When PuOF (P4/nmm) is calculated with PET-OMat-S (machine-learned potential), the unit cell volume is 90.22 Å³ and the number of formula units Z is 2. When Ce₃ON₃ (No. 217) is calculated with r2SCAN, the conventional cell volume is 1049 Å³ and the number of formula units Z is 8. We ran r2SCAN on ZnAg₂Sc (No. 225) and found that its unit cell volume is 279.2 Å³ and its number of atoms in the cell is 16. When SnHf₂S₄Se₂ (No. 8) is calculated with r2SCAN+D3(BJ), the cell volume V (18 atoms) is 430.8 Å³. We ran HSE06 on CaCu7Mn4AlGe3Se16 (P1) and found that its volume of the conventional unit cell is 752.6 Å³ and its number of formula units Z is 1. We ran EAM (force field) on Co₃Ta (No. 166) and found that its volume of the conventional unit cell (hexagonal axes, 36 atoms) is 441.3 Å³. We ran PBEsol on ordered Sn₀.₂₅Ge₀.₂₅Si₀.₅O₂ (No. 5) and found that its cell volume V is 365.0 Å³, its number of atoms in the cell is 24 and its volume per atom is 15.21 Å³. We ran PBE on NbTiSi₄ (No. 22) and found that its unit cell volume is 346.9 Å³ and its number of atoms in the cell is 24.